r2SCAN predicts that RbAuF6 in R-3 has a computed band gap of 2.87 eV.

PBEsol predicts that Pd4InGa5 in Cm (+4.5% shear strain between [010] and [100]) has a computed band gap of 0.00 eV.

r2SCAN gives Hf3Zr3NbN8 in R-3m a computed band gap of 0.00 eV.

HSE06 predicts that V3O5F3 in Cc has a computed band gap of 2.09 eV.

r²SCAN0 gives MgTe in R3m (+1% biaxial strain in the (0001) plane, other dimensions held) (remark: doubtful: the k-mesh, or the interpolation on it, may be too coarse) a computed band gap of 4.12 eV. As measured, unstrained MgTe (phase not stated) has a band gap of 3.6 eV.

TASK predicts that CaSb2O4 in C2/m has a computed band gap of 3.53 eV.

HSE06 gives Sn7Si9 in R3m (on the lattice of Ge7Si9) a computed band gap of 0.00 eV.

HSE06 gives RbMg4PAs2 in P4/mmm a computed band gap of 1.90 eV.

DD-r²SCANH with spin-orbit coupling predicts that Zn4SeS3 in I-42m has a computed band gap of 3.60 eV.

SCAN predicts that MgZnO2 in Cmmm (-1.5% biaxial strain in the (001) plane) has a computed band gap of 2.48 eV. In the lab, Mg0.5Zn0.5O (alloy) shows a band gap of 4.5 eV (film).

PBEsol predicts that Cu2CdGeSSe3 in Cm (at 2 GPa) (remark: doubtful: the gap is so narrow that the bands may be crossed or inverted) has a computed band gap of 0.05 eV.

r²SCANh gives La3SbO7 in Cmcm a computed band gap of 4.58 eV.

WC predicts that TiCr5 in C2/m (-1.6% biaxial strain in the (010) plane) has a computed band gap of 0.00 eV.

HSE06 predicts that Cs2Rb3InCl6 in C2/m has a computed band gap of 4.39 eV.

HSE06 predicts that AlZr6N4 in Cmcm has a computed band gap of 0.00 eV.

M05-2X predicts that Mg3HgZn4Se8 in P3m1 has a computed band gap of 4.05 eV.